monoclinic InGaAl2O6 in C2/c by HSE06 => electronic dielectric constant 3.21, index of refraction (n) 1.79, optical anisotropy Δn 0.102, normal-incidence reflectivity from ε∞ 0.080, αel 11.7 Å³ per formula unit
La2SnO2S3 in Pnma by HSE06 => electronic dielectric constant 5.43, index of refraction (n) 2.33, optical anisotropy Δn 0.117, normal-incidence reflectivity from ε∞ 0.160, αel 23.7 Å³ per formula unit